formula; symmetry; case; functional; remark; result
Hf₂Zr₄Ru₅Pt₂; I4/mmm, tetragonal; -; r²SCAN; -; "formation energy ΔE_cp relative to the most competing phases 37 meV atom⁻¹; Fermi-level density of states 0.27 per eV per atom"
KBi₂SbO₆; R3, rhombohedral; -; DD-r2SCANH; -; "calculated largest gap near E_F 4.574 eV; calculated electronic gap between occupied and empty levels 4.574 eV"
La3NdO4Se3; Amm2; -; r²SCAN; -; heat of formation -3.10 eV per atom
Y2Mn2GeSiC; Cm; -; r²SCAN; metallic, and in good metals electrons carry most of the heat; "B/G 1.52; longitudinal sound velocity 5.68 km/s; v_t 3.36 km/s; Debye velocity 3.72 km/s; Debye temp. 432 K; theoretical minimum κ_L 1.0 W m⁻¹ K⁻¹"
Au₂ReCl₈; P1̄, triclinic; -; r2SCAN+rVV10; -; "μ_0M 0.060 T; Fermi-level spin polarization 7 %"
BaPdH₄; Cmcm, orthorhombic; -; r²SCAN; -; "Pd NQCC (absolute value) 82.5 MHz; highest ν_NQR(Pd) 22.9 MHz"
Ag₂SnTe₂S; Cmc2₁, orthorhombic; electron carriers; r2SCAN + spin-orbit coupling; The undoped crystal's own electrons and holes change the coefficient by 10 μV/K or more up to 10¹⁸ per cm³ at 300 K, up to 10¹⁹ at 600 K and up to 10¹⁹ at 900 K, and the second set's often at heavier doping and lower temperature too. Those values hang on the gap, and on giving electrons and holes the same relaxation time. r2SCAN usually makes a gap too narrow. HSE06 gives these bands a gap of 0.52 eV; "thermopower S with 1e+18 carriers/cm³ at 900 K -90 uV/K; thermopower S with 1e+19 carriers/cm³ at 900 K -114 uV/K; thermopower S with 1e+20 carriers/cm³ at 900 K -145 uV/K; thermopower S with 1e+21 carriers/cm³ at 900 K -78 uV/K"
SrCrSeO₆; C2, monoclinic; -; r2SCAN and HSE06; -; elastic modulus c46 -25.3 GPa
Nb₂Mn₃Rh; P6₃/mmc, hexagonal; neutral Va_Mn center, supercell of 36 atoms; HSE12s; -; electronic density of states near the Fermi level (within about 0.4 eV) 0.722 states/eV per atom
BaCr₂ReO₆; P6₃22, hexagonal; -; r2SCAN+U; -; heat of formation -2.31 eV per atom
Sr₂Co₂Ge₂N; C2/m, monoclinic; -; r²SCAN; -; worst-axis ρ_0λ 70.7 ×10⁻¹⁶ Ω m²
Zr₂TaC₂; C2/c, monoclinic; -; r²SCAN; -; DOS at the Fermi level 0.32 per eV per atom